First-principles data

## L12 Pd3Y (1 1 0), top layer a half layer of Pd, then YPd
r2SCAN results
WF: 4.0 eV

## MoScN2 in P6_3/mmc, hexagonal
PBEsol results
magnetization M: 0.0 μ_B/atom

## Pt3Pd3Rh2 in Pmmm, orthorhombic
r2SCAN results
electric field gradient V_zz at Rh: -0.57 ×10²¹ V/m²
rhodium electric field gradient (EFG) asymmetry parameter: 0.67

## GaCd2CuS4 in I-42m, tetragonal
PET-MAD-S 1.6+D3(BJ) (machine-learned potential) results
G_VRH: 21.82 GPa
Hill-averaged Young's modulus: 59.34 GPa
elastic modulus C11: 84.38 GPa
elastic modulus C12: 59.56 GPa
elastic modulus C13: 64.04 GPa
elastic modulus C33: 94.51 GPa

## TiGeMoO6 in P-31c, at 600 K
r²SCAN+U results
phonon thermal conductivity in the a direction inside one 100 nm grain: 3.9 W/mK
lattice thermal conductivity along the b axis within a single 100 nm grain: 3.9 W/mK
grain-interior phonon thermal conductivity parallel to c at 100 nm grain size: 4.0 W/mK

## OsBiSe in P2_1/c, monoclinic
r2SCAN results
electron density-of-states effective mass: 2.4 m_e
effective conduction band density of states (300 K): 9.4e+19 per cm³
spacing of the two lowest CBs: 0.00 eV
hole effective mass m_p*: 0.81 m_e
hole density-of-states effective mass: 1.7 m_e
N_v at 300 K: 5.4e+19 per cm³

## indium(III) sulfide in Pbam, orthorhombic, freestanding sheet, thickness 1 layer
r²SCAN+D3(BJ) results
cleavage energy E_cl: 0.3 J/m2

## LiAgSnCl6 in P-31c
r²SCAN shifted to the HSE06 gap results
RI (long-wavelength limit): 1.90
optical dielectric constant: 3.59
RI at 589 nm: 1.96
long-wavelength Δn: 0.004
Δn(589 nm): 0.010
V_d: 17

## GaSn2CuO4 in C2/m, monoclinic, +2% strain applied along the [001] axis
HSE12s results
min. optical phonon freq. at Γ (imag. as negative): 79.20 cm^-1

## SnZn2Y2 in Cmmm, orthorhombic
r2SCAN results
n(Y 4d) per atom summed over filled states: 2.4
yttrium 4d band centre (filled states only, Fermi level at zero): -1.92 eV
n(Zn 3d) per atom summed over filled states: 9.9
zinc 3d band centre (filled states only, Fermi level at zero): -7.40 eV
n(Sn 5s) per atom summed over filled states: 1.4
tin 5s band centre (filled states only, Fermi level at zero): -7.63 eV

## CuAlGe2N4 in Pc
r2SCAN results
magnetization M: 0.0 μ_B/atom

## CaPdAu2Ga4 in R-3m
r2SCAN results
lightness in the CIE L*a*b* color space: 89
a*: -3
CIELAB yellow-blue coordinate b*: 2
chroma C*: 3

## AgCuMg6 in I4/mmm, tetragonal
HSE06 results
remark: without LO-TO splitting
highest Γ-point phonon frequency: 247 cm^-1

## Al2WV3C2 (11-20) in P3m1, trigonal, 4.4 Å thick layer
r²SCAN+SOC results
WF: 4.0 eV

## TaVNi in Cmcm
r2SCAN results
remark: the magnetic order is undecided
maximum on-site magnetic moment: 0.78 μ_B
magnetization: 0.32 T
magnitude of the spin polarization at the Fermi level: 7 %
energy of the lowest non-ferromagnetic order relative to the ferromagnetic state: 2 meV per magnetic atom

## CuCoTe2 in P-3m1
r²SCAN+rVV10 results
maximum on-site magnetic moment: 1.10 μ_B
magnetization: 0.00 T
magnitude of the spin polarization at the Fermi level: 0.00 %
energy of the lowest non-ferromagnetic order relative to the ferromagnetic state: -13.5 meV per magnetic atom

## In3NiLa in I4mm, tetragonal
r2SCAN results
electric field gradient V_zz at La: 5.94 ×10²¹ V/m²
lanthanum electric field gradient (EFG) asymmetry parameter: 0.00
magnitude of the La quadrupole coupling constant: 29.6 MHz
maximum lanthanum nuclear quadrupole resonance (NQR) frequency: 6.34 MHz
electric field gradient V_zz at Ni: 0.36 ×10²¹ V/m²
nickel electric field gradient (EFG) asymmetry parameter: 0.00

## Sr4RuO6 in R-3c
r2SCAN results
calculated density: 5.59 g cm⁻³
energy relative to competing phases: -2 meV/atom
cohesive energy: 5.36 eV per atom

## Ni4MnEr in F-43m, cubic, isolated Cr impurity
r2SCAN results
remark: it replaces Mn; with a chemical potential of -0.41 eV for the replaced atom
solution energy referenced to the solute's elemental chemical potential: 0.33 eV

## NdRu4Sb12 in Im-3
r2SCAN results
Nd 5d contribution to N(E_F) in states per eV per Nd atom: 0.18
Ru 4d contribution to N(E_F) in states per eV per Ru atom: 0.55
Sb 5s contribution to N(E_F) in states per eV per Sb atom: 0.012
Sb 5p contribution to N(E_F) in states per eV per Sb atom: 0.47

## Zn2Cu3Zr in P6_3/mmc, hexagonal
r2SCAN results
volume-specific absorption cross-section σ_abs/V of a small sphere in H₂O (400–700 nm): 19 μm²/μm³
volume-specific absorption cross-section σ_abs/V of a small sphere in H₂O (700–1350 nm): 4.5 μm²/μm³

## GaYBaS4 in P2_1/m, monoclinic, p-type transport
r²SCAN + spin-orbit coupling results
S (600 K, doping 1e+18 cm⁻³): 648 uV/K
S (600 K, doping 1e+19 cm⁻³): 450 uV/K
S (600 K, doping 1e+20 cm⁻³): 256 uV/K
S (600 K, doping 1e+21 cm⁻³): 75 uV/K

## B-type pentoxide-type Ta2O5(111) with a RuAl(110) overlayer
r²SCAN+rVV10 with HSE06 band edges results
E_c − E_F at the interface: 1.16 eV

## Cs2BaPa2O7 in I4/mmm
r²SCAN shifted to the HSE06 gap results
n_⊥c (λ = 589 nm): 1.91
RI at 589 nm (along c): 1.96